First-principles data

* alumotantite (AlTaO$_{4}$), $\mathrm{F_{O}}$ center, site 8d at 0.23 0.19 0.08, in the growth that favours it most: r2SCAN with HSE06 band edges (remark: further charges may be stable) formation energy with Fermi level at valence band top (charge +1) -3.53 eV, formation energy with Fermi level at valence band top (charge 0) 0.97 eV
* barium strontium oxide BaSr$_{2}$O$_{3}$ [Immm], $\mathrm{Ba_{Sr}}$ center, in the growth that favours it most: r2SCAN with HSE06 band edges formation energy with Fermi level at valence band top (charge 0) 0.28 eV
* calcium titanium oxide CaTi$_{2}$O$_{5}$ [Pbam], $\mathrm{V_{Ti}}$ center, site 4e at 0 0 0.24, in the growth that favours it most: r2SCAN with HSE06 band edges (remark: further charges may be stable) formation energy with Fermi level at valence band top (charge +4) 1.85 eV, formation energy with Fermi level at valence band top (charge +3) 2.13 eV, formation energy with Fermi level at valence band top (charge +2) 3.12 eV, formation energy with Fermi level at valence band top (charge +1) 4.77 eV, formation energy with Fermi level at valence band top (charge 0) 6.05 eV, formation energy with Fermi level at valence band top (charge -1) 7.84 eV
* lutetium yttrium oxide LuY$_{3}$O$_{6}$ [C2], $\mathrm{F_{O}}$ center, site 4c at 0.1 0.41 0.49, in the growth that favours it most: r2SCAN with HSE06 band edges formation energy with Fermi level at valence band top (charge +1) -4.18 eV
* magnesite (MgCO$_{3}$) [R$\bar{3}$c], $\mathrm{H_{i}}$ center, in the growth that favours it most: r2SCAN with HSE06 band edges formation energy with Fermi level at valence band top (charge +1) -1.40 eV, formation energy with Fermi level at valence band top (charge -1) 6.41 eV
* SrAl$_{2}$GeO$_{6}$ [C2/c], $\mathrm{Mg_{Al}}$ center, in the growth that favours it most: r2SCAN with HSE06 band edges formation energy with Fermi level at valence band top (charge +1) 2.04 eV, formation energy with Fermi level at valence band top (charge 0) 2.92 eV, formation energy with Fermi level at valence band top (charge -1) 4.00 eV
* Zr2SeS3 [C2/m], Al on Zr's site, site 4i at 0.25 0 0.12, in the growth that favours it most: r2SCAN+rVV10 with HSE06 band edges (remark: further charges may be stable) formation energy with Fermi level at valence band top (charge +1) 2.04 eV, formation energy with Fermi level at valence band top (charge 0) 1.59 eV, formation energy with Fermi level at valence band top (charge -1) 1.76 eV
* monoclinic Bi$_{4}$Ti$_{3}$O$_{12}$, $\mathrm{Bi_{i}}$ center, in the growth that favours it most: r2SCAN with HSE06 band edges (remark: From another starting structure this defect rearranged the whole cell, so a lower form exists, its energies are upper limits, and its levels may be wrong) formation energy with Fermi level at valence band top (charge -1) 9.69 eV
* Cu2CdSnS4 [Pmn21], F on S's site, site 2a at 0 0.32 0.9, in the growth that favours it most: r2SCAN with HSE06 band edges formation energy with Fermi level at valence band top (charge +1) 0.47 eV, formation energy with Fermi level at valence band top (charge -1) 2.33 eV
* barium bismuth oxide BaBi$_{2}$O$_{6}$ [P$\bar{3}$1m], $\mathrm{Bi_{i}}$ center, in equilibrium with the phases into which the crystal would decompose: r2SCAN with HSE06 band edges (remark: further charges may be stable) formation energy with Fermi level at valence band top (charge +3) -4.30 eV, formation energy with Fermi level at valence band top (charge +2) -2.10 eV
* ScInS2 [R-3m], Sc on In's site, in the growth that favours it most: r2SCAN with HSE06 band edges (remark: further charges may be stable) formation energy with Fermi level at valence band top (charge +2) 0.91 eV, formation energy with Fermi level at valence band top (charge 0) 1.79 eV
* ordered W$_{0.5}$Mo$_{0.5}$Se$_{2}$ [P$\bar{6}$m2], $\mathrm{Mo_{W}}$ center, in the growth that favours it most: r2SCAN+rVV10 with HSE06 band edges formation energy with Fermi level at valence band top (charge 0) -0.05 eV
* ordered Mg$_{0.5}$Zn$_{0.5}$Te [I$\bar{4}$2d], $\mathrm{Mg_{i}}$ center, in the growth that favours it most: r2SCAN+rVV10 with HSE06 band edges formation energy with Fermi level at valence band top (charge +2) -0.81 eV, formation energy with Fermi level at valence band top (charge +1) 1.18 eV
* K$_{2}$AgSbS$_{4}$ [Pnn2], $\mathrm{S_{i}}$ center, in the growth that favours it most: r2SCAN+rVV10 with HSE06 band edges (remark: further charges may be stable) formation energy with Fermi level at valence band top (charge +1) 0.65 eV, formation energy with Fermi level at valence band top (charge 0) 0.99 eV
* WSb$_{2}$O$_{6}$ [P$\bar{1}$], $\mathrm{Ho_{Sb}}$ center, site 2i at 0.42 0.37 0.33, in the growth that favours it most: r2SCAN with HSE06 band edges (remark: further charges may be stable) formation energy with Fermi level at valence band top (charge 0) 1.14 eV
* strontium calcium phosphide SrCa$_{2}$P$_{2}$ [P$\bar{3}$m1], $\mathrm{O_{P}}$ center, in the growth that favours it most: r2SCAN+rVV10 with HSE06 band edges formation energy with Fermi level at valence band top (charge +1) -0.15 eV, formation energy with Fermi level at valence band top (charge 0) 1.66 eV, formation energy with Fermi level at valence band top (charge -1) 4.07 eV